{"formula": "Tl2TiF6", "sg": "P-3m1", "xc": "r2SCAN", "optical dielectric constant": 3.11, "ε_ion": 20.8, "refraction index": 1.76, "birefringence Δn": 0.050, "sub-bandgap reflectance": 0.076, "clamped-ion polarisability [Å³ per formula unit]": 14.3}
{"formula": "Ta6BaO16", "sg": "Amm2", "xc": "r²SCANh", "optical dielectric constant": 4.74, "lowest zone-center optical phonon frequency [1/cm]": -57, "highest zone-centre vibrational frequency including the LO shift [1/cm]": 969}
{"formula": "RhAgF4", "sg": "C2/c", "xc": "r2SCAN", "optical dielectric constant": 3.61, "ε_ion": 3.09, "refraction index": 1.90, "birefringence Δn": 0.226, "sub-bandgap reflectance": 0.096, "clamped-ion polarisability [Å³ per formula unit]": 9.57}
{"formula": "Gd2SiO5", "sg": "C2/c", "xc": "r²SCAN and HSE06", "optical dielectric constant": 3.28, "ε_ion": 8.74, "refraction index": 1.81, "birefringence Δn": 0.034, "sub-bandgap reflectance": 0.083, "clamped-ion polarisability [Å³ per formula unit]": 11.5, "experimental value": "Gd2SiO5 (P21/c): refractive index 1.85 (298 K, Ce-activated)"}
{"formula": "TiMnLiO4", "sg": "P4_322", "xc": "HSE06, on the structure from r²SCAN", "optical dielectric constant": 4.34}
{"formula": "Ag4HgSi2S7", "sg": "Cc", "xc": "r2SCAN", "optical dielectric constant": 6.44, "ε_ion": 6.30, "refraction index": 2.54, "birefringence Δn": 0.123, "sub-bandgap reflectance": 0.189, "clamped-ion polarisability [Å³ per formula unit]": 47.0}
{"formula": "Ag4Bi2O5", "sg": "Pnna", "xc": "HSE06", "optical dielectric constant": 5.77, "refraction index": 2.40, "birefringence Δn": 0.087, "sub-bandgap reflectance": 0.170, "clamped-ion polarisability [Å³ per formula unit]": 26.7}
{"formula": "BiFe(BO3)2", "sg": "R-3", "xc": "HSE06", "optical dielectric constant": 4.44, "refraction index": 2.11, "birefringence Δn": 0.085, "sub-bandgap reflectance": 0.127, "clamped-ion polarisability [Å³ per formula unit]": 13.8}